| formula | symmetry | functional | result |
|---|---|---|---|
| BaLa$_2$Ni$_4$Ga$_2$ | C2/m | r2SCAN | interband ε2 (3 eV) 13; interband ε2 (5 eV) 5.8 |
| erbium disilicide | Cmcm | r2SCAN | interband ε2 (0.5 eV) 51; interband ε2 (0.75 eV) 25; interband ε2 (1 eV) 16; interband ε2 (1.25 eV) 14; interband ε2 (1.5 eV) 17; interband ε2 (2 eV) 14 |
| LaHgSi | Cmcm | r2SCAN | interband ε2 (3 eV) 11; interband ε2 (5 eV) 7.4 |
| ScTaSbO$_6$ | P4$_2$nm | r2SCAN | interband ε2 (3 eV) 0.99; interband ε2 (5 eV) 1.6 |
| CrMnRh$_2$ | P4/mmm | r2SCAN | interband ε2 (3 eV) 25; interband ε2 (5 eV) 6.7 |
| TiAsSe$_4$ | C2/m | r2SCAN+rVV10 | interband ε2 (0.5 eV) 8.8; interband ε2 (0.75 eV) 9.9; interband ε2 (1 eV) 9.5; interband ε2 (1.25 eV) 13; interband ε2 (1.5 eV) 15; interband ε2 (2 eV) 9.8 |
| Ca$_2$NbPt$_3$Ge$_4$ | P-4m2 | r2SCAN | interband ε2 (0.5 eV) 61; interband ε2 (0.75 eV) 38; interband ε2 (1 eV) 27; interband ε2 (1.25 eV) 23; interband ε2 (1.5 eV) 23; interband ε2 (2 eV) 20 |
| Pt$_5$Ge | C2/m | r2SCAN | interband ε2 (0.5 eV) 89; interband ε2 (0.75 eV) 61; interband ε2 (1 eV) 55; interband ε2 (1.25 eV) 49; interband ε2 (1.5 eV) 39; interband ε2 (2 eV) 27 |